Calculated properties

We ran r²SCAN on AlFe6Ge2 in P-62m, #189 (remark: doubtful) and found that its unit cell volume (9 atoms) is 113.2 Å³.
When EuOBr in P4/nmm, #129 is calculated with PBEsol, the unit cell volume is 122.0 Å³ and the number of formula units Z is 2.
When AlLiKCsH6 in F-43m, #216 is calculated with SevenNet-0+D3(BJ) (machine-learned potential), the unit cell volume is 503.7 Å³ and the number of atoms in the cell is 40.
We ran PBE on AgBa2Sb in Fm-3m, #225 and found that its unit cell volume is 586.7 Å³ and its number of formula units Z is 4.
We ran PBE on Cs2MgTiS4 in Fddd and found that its unit cell volume is 2195 Å³ and its number of atoms in the cell is 64.
When CaS3O9 in C2, #5 is calculated with HSE06, the unit cell volume is 431.3 Å³ and the number of formula units Z is 2.
We ran SevenNet-0 (machine-learned potential) on Ta2Ca2BaO8 in R3m, #160 and found that its unit cell volume (hexagonal axes, Z = 3) is 639.0 Å³.
We ran PET-OMAD-S (machine-learned potential) on GeBi2Se2Te2 in I-4m2, #119 and found that its unit cell volume (Z = 2) is 422.7 Å³.